DFT results

r2SCANh predicts that Ca3PbSe4 in Pmmm has a unit-cell volume (8 atoms) of 217.1 Å³.
DFT-HSE06 predicts that Ra2HfO4 in I4/mmm has a unit-cell volume (Z = 2) of 246.0 Å³ and a volume per atom of 17.57 Å³.
MACE-MPA-0 (machine-learned potential) gives orthorhombic Ca$_2$HfOS$_3$ in Immm, #71 a unit-cell volume (14 atoms) of 291.6 Å³.
r2SCAN+rVV10 gives monoclinic Ba$_2$Ni in C2/m, #12 a unit-cell volume of 520.6 Å³ and a number of formula units Z of 4.
DFT-PBEsol gives D024 TiNi$_3$ a unit-cell volume of 179.9 Å³ and a number of formula units Z of 4.
DFT-PBE gives Ca2InPO2 in I4/mmm a unit-cell volume (Z = 2) of 220.9 Å³ and a volume per atom of 18.41 Å³.
DFT-r2SCAN gives tetragonal Co$_3$Ni in P4/mmm, #123 a unit-cell volume of 42.92 Å³ and a number of atoms in the cell of 4.
DFT-PBE predicts that tetragonal lutetium orthoniobate in P$\bar{4}$m2, #115 has a unit-cell volume (6 atoms) of 68.95 Å³ and a volume per atom of 11.49 Å³.
SevenNet-0 (machine-learned potential) predicts that hexagonal W$_2$TiN$_3$ in P$\bar{6}$m2, #187 has a unit-cell volume of 61.66 Å³ and a number of atoms in the cell of 6.
SevenNet-l3i5 (machine-learned potential) predicts that CuBiH4 in Cmmm (remark: doubtful: it relaxed to a cell whose proportions differ from the given one's by over 8%) has a unit-cell volume (Z = 2) of 127.2 Å³.
DFT-r2SCAN gives orthorhombic Y$_9$Sb$_7$O$_{24}$ in Cmm2, #35 a unit-cell volume (160 atoms) of 2470 Å³.
DFT (LDA) predicts that orthorhombic NiTaNbMo$_3$ in Cmm2, #35 has a unit-cell volume (12 atoms) of 179.2 Å³.
DFT-HSE06 predicts that Ba1 Na2 O4 Pt1 in I-4m2, #119 has a unit-cell volume of 245.2 Å³ and a number of atoms in the cell of 16.
PET-OMAD-S (machine-learned potential) gives rhombohedral CuGe$_4$S$_2$Se$_3$ in R3m, #160 a unit-cell volume (hexagonal axes) of 580.1 Å³ and a number of formula units Z of 3.
DFT-r2SCAN gives cubic PtRh$_3$Al$_4$ in Im$\bar{3}$m, #229 a unit-cell volume of 216.2 Å³ and a number of atoms in the cell of 16.
PET-OMat-S (machine-learned potential) gives orthorhombic Ti$_2$NbN$_3$ in Immm, #71 a unit-cell volume (12 atoms) of 121.3 Å³.
DFT-r2SCAN gives tetragonal CaNiAsN in P4/nmm, #129 a unit-cell volume (Z = 2) of 118.0 Å³ and a volume per atom of 14.75 Å³.
DFT-PBEsol predicts that tetragonal PbSn$_4$S$_5$ in I4, #79 has a unit-cell volume of 482.9 Å³ and a number of formula units Z of 2.
DFT-r2SCAN predicts that NbRuAl in P-6m2 has a unit-cell volume of 46.61 Å³, a number of formula units Z of 1 and a volume per atom of 15.54 Å³.
DFT-PBEsol predicts that Zr3N4 in C2/m (remark: doubtful: two programs disagree under PBEsol) has a unit-cell volume of 186.5 Å³, a number of atoms in the cell of 14 and a volume per atom of 13.32 Å³.
MACE-MPA-0 (machine-learned potential) gives orthorhombic Mn$_2$Sn$_3$Pb in Fmm2, #42 a unit-cell volume of 516.5 Å³ and a number of formula units Z of 4.
PBE+U predicts that MgYCr3O8 in Cm has a unit-cell volume of 310.4 Å³ and a number of atoms in the cell of 26.
DFT-r2SCAN gives HfGeBr4Cl2 in P1 a unit-cell volume of 255.4 Å³, a number of formula units Z of 1 and a volume per atom of 31.93 Å³.
PET-MAD-S 1.6 (machine-learned potential) gives orthorhombic SrPb$_4$Se$_5$ in Immm, #71 a unit-cell volume (20 atoms) of 596.0 Å³.
DFT-r2SCAN predicts that hexagonal NiPdAs in P$\bar{6}$2m, #189 has a unit-cell volume of 124.0 Å³ and a number of atoms in the cell of 9.
DFT (LDA) predicts that CaF2-type nickel disilicide has a unit-cell volume (Z = 4) of 153.5 Å³ and a volume per atom of 12.79 Å³.
DFT-PBEsol predicts that VRh in P4/mmm has a unit-cell volume of 26.38 Å³ and a number of formula units Z of 1.
DFT-PBEsol predicts that orthorhombic Hf$_3$C$_2$N in Immm, #71 has a unit-cell volume of 143.6 Å³ and a number of formula units Z of 2.
DFT-r2SCAN predicts that rhombohedral EuHfO$_3$ in R$\bar{3}$c, #167 has a unit-cell volume (hexagonal axes, 30 atoms) of 407.4 Å³.
DFT-PBEsol gives cubic rubidium thioarsenate in I$\bar{4}$3m, #217 a unit-cell volume (16 atoms) of 492.1 Å³.
DFT-r2SCAN predicts that hexagonal GdBi$_3$ in P6$_3$/mmc, #194 has a unit-cell volume (Z = 2) of 243.4 Å³.
DFT-r2SCAN gives cubic Cr$_3$Al$_2$C in P4$_1$32, #213 a unit-cell volume of 290.9 Å³ and a number of atoms in the cell of 24.